DFT results

r2SCAN meta-GGA run on YCuAl11 (space group C2/m) finished: energy above the convex hull = 73 meV atom⁻¹, cohesive energy = 3.78 eV per atom, density of states at the Fermi level = 0.43 per eV per atom, band value of the electronic specific heat coefficient = 13.3 mJ/(mol K²), D_calc = 3.42 g cm⁻³
r2SCAN meta-GGA run on YZrNi8B2 (space group P6/mmm) finished: energy above the convex hull = 17 meV atom⁻¹, cohesive energy = 5.40 eV per atom, density of states at the Fermi level = 0.50 per eV per atom, band value of the electronic specific heat coefficient = 14.2 mJ/(mol K²), D_calc = 7.86 g cm⁻³